First-principles data

Ti3Ir2Ga3 [P-62m, no. 189], on the lattice of Ti3Co2Ga3
functional: HSE06
remark: without LO-TO splitting
highest zone-center phonon: 383 cm⁻¹

VRh [P2/m, no. 10], +1% biaxial strain in the (001) plane
functional: PET-OMat-S (machine-learned potential)
lowest optical phonon at the zone centre (negative if imaginary): 109.4 cm⁻¹

Pt5ZnAl2 [Cmmm, no. 65]
functional: r²SCAN
reflectance (450 nm): 59 %
reflectance (550 nm): 56 %
reflectance (633 nm): 57 %
reflectance (650 nm): 58 %

BaMoO4 [Pnma, no. 62]
functional: r²SCAN
distance to the next valence band: 0.00 eV

Li8LuO6 [R-3, no. 148]
functional: r²SCAN
site moments (Lu): 0.12 μB
site moments (O): 0.14 μB

Co2AlSi2 [P-3m1], Mn substituting for Al, 1 in 6
functional: r²SCAN
density of states within about 0.4 eV of the Fermi level: 0.341 states/eV per atom
spin polarisation near the Fermi level: -2.67 %
net spin moment of the cell: 3.968 μB
largest spin moment on one atom: 3.380 μB

Ca3PbF8 [Pm-3m, no. 221], +0.8% biaxial strain in the (001) plane
functional: PBEsol
energy relative to the unstrained cell: 0.917 meV/atom
mean in-plane stress, positive in tension: 1.278 GPa

hexagonal LiPd (0001)/monoclinic Ag2SiS3 (001) interface
functional: r2SCAN+rVV10
remark: this method failed a lab check: work of separation
work of separation: 1.26 J/m²

LaBiSb [P4/nmm, no. 129]
functional: r2SCAN+rVV10
bulk modulus: 58 GPa

La2O2(O2) [C2/m, no. 12]
functional: r2SCAN, quasi-harmonic to first order
thermal expansion along c at 300 K by r2SCAN: 16.0 10⁻⁶/K

Nb5Ir4Zn [P4/mmm, no. 123]
functional: r²SCAN
mean Bader charge (Nb): 1.10 e
mean Bader charge (Ir): -1.23 e
mean Bader charge (Zn): -0.60 e

LiHg2GaS4 [I-4, no. 82]
functional: r2SCAN+rVV10
shear modulus: 19 GPa
Young's modulus: 51 GPa

AgZnScF6 [P-31c, no. 163]
functional: r²SCAN
isochoric specific heat at 298 K: 0.586 J/(g K)

MgZn2SeO6 [C2/c, no. 15]
functional: HSE06
electronic permittivity: 3.61
refractive index: 1.90
birefringence: 0.015
reflectance below the gap: 0.096
electronic polarisability: 11.7 Å³ per formula unit

rock salt-structured sodium chloride (110)/yttrium (0001) interface
functional: r2SCAN+rVV10
spacing: 2.28 Å

Ti7W6O30 [P1, no. 1]
functional: HSE06
calculated band gap: 0.0 eV